Calculated properties

compound	space group	method	result
La3Rh4Ge2	C2/m	r2SCAN	unscreened plasma energy of free electrons 2.92 eV; least unscreened plasma energy over polarisations 2.02 eV; lowest plasmon 12.51 eV; sunlight absorbed by an opaque piece 45 %; daylight through a 10 nm film 23 %; width of hyperbolic range 0.00 eV
Ag3Zn4	Immm	r2SCAN	unscreened plasma energy of free electrons 8.93 eV; least unscreened plasma energy over polarisations 8.30 eV; lowest plasmon 8.99 eV; plasmonic quality −ε1/ε2 at 633 nm 1.1; sunlight absorbed by an opaque piece 19 %; daylight through a 10 nm film 26 %
intermetallic YZrCo<sub>4</sub>	F-43m, No. 216	r2SCAN	unscreened plasma energy of free electrons 3.35 eV; lowest plasmon 14.75 eV; sunlight absorbed by an opaque piece 38 %; daylight through a 10 nm film 14 %; mean interband ε2 from 800 to 2500 nm 44
intermetallic Pd<sub>15</sub>Zn<sub>4</sub>Bi	P4/mmm, No. 123	r2SCAN	unscreened plasma energy of free electrons 3.68 eV; least unscreened plasma energy over polarisations 3.43 eV; plasmonic quality −ε1/ε2 at 633 nm 0.30; sunlight absorbed by an opaque piece 33 %; daylight through a 10 nm film 20 %; width of hyperbolic range 0.00 eV
magnesium platinum silicide Mg<sub>5</sub>Pt<sub>10</sub>Si<sub>16</sub>	F-43m, No. 216	r2SCAN	unscreened plasma energy of free electrons 1.62 eV; lowest plasmon 20.26 eV; sunlight absorbed by an opaque piece 53 %; daylight through a 10 nm film 25 %; mean interband ε2 from 800 to 2500 nm 15
intermetallic Y<sub>3</sub>Zr<sub>7</sub>Ir<sub>4</sub>	C2/m, No. 12	r2SCAN	unscreened plasma energy of free electrons 2.12 eV; least unscreened plasma energy over polarisations 1.76 eV; lowest plasmon 14.43 eV; sunlight absorbed by an opaque piece 45 %; daylight through a 10 nm film 28 %; width of hyperbolic range 0.00 eV
intermetallic Pd<sub>6</sub>CuAl	P4/mmm, No. 123	r2SCAN	unscreened plasma energy of free electrons 5.92 eV; plasmonic quality −ε1/ε2 at 633 nm 0.58; sunlight absorbed by an opaque piece 30 %; daylight through a 10 nm film 25 %; width of hyperbolic range 0.00 eV; mean interband ε2 from 800 to 2500 nm 39
calcium silver silicide Ca<sub>5</sub>Ag<sub>2</sub>Si<sub>2</sub>	Cmce, No. 64	r2SCAN	unscreened plasma energy of free electrons 1.95 eV; least unscreened plasma energy over polarisations 1.84 eV; lowest plasmon 11.37 eV; sunlight absorbed by an opaque piece 50 %; daylight through a 10 nm film 36 %; width of hyperbolic range 0.00 eV